{"compound": "beta-Sn3N4", "space_group": "P6_3/m", "method": "PET-MAD-S 1.6 (machine-learned potential)", "shear modulus (Hill average) [GPa]": 33.82, "Young's modulus (Hill average) [GPa]": 92.51, "elastic constant C11 [GPa]": 151.3, "elastic constant C12 [GPa]": 106.4, "elastic constant C13 [GPa]": 71.87, "elastic constant C33 [GPa]": 256.9, "measured": "Sn3N4 (γ, spinel, Fd-3m): shear modulus 64 GPa (nanoindentation)"}
{"compound": "Mg3TaS4", "space_group": "Cmmm", "method": "MACE-MPA-0 (machine-learned potential)", "shear modulus (Hill average) [GPa]": 41.37, "Young's modulus (Hill average) [GPa]": 108.0, "Poisson's ratio (Hill average)": 0.305, "longitudinal speed of sound in a polycrystal [km/s]": 5.658, "transverse speed of sound in a polycrystal [km/s]": 2.995, "elastic Debye temperature [K]": 386.1}